At the r²SCAN level, CaCoS2O8 [C2/m, #12] shows a unit-cell volume (24 atoms) of 295.6 Å³.
According to rev-vdW-DF2, Ga2AlB3N6 [P-62m] has a unit-cell volume of 151.4 Å³ and a number of formula units Z of 1.